| formula | symmetry | theory | density of states at the Fermi level [per eV per atom] |
|---|---|---|---|
| Ca₃Ag₂Sn | No. 123 | DFT-r2SCAN | 0.51 |